{"compound": "ordered RhClI0.5Br1.5", "space_group": "P1", "method": "LDA", "remark": "doubtful: it includes the strain energy of another functional's geometry", "excess enthalpy over a mechanical mixture of C2/m RhClI2 and C2/m RhClBr2 [meV per atom]": 2.505}